We ran r²SCAN on Ga4AlP2As3 (space group R3m) and found that its cell volume V (hexagonal axes, 30 atoms) is 653.0 Å³. We ran r²SCAN on In4SnPb3 (space group C222) and found that its cell volume V is 456.4 Å³, its number of atoms in the cell is 16 and its volume per atom is 28.53 Å³.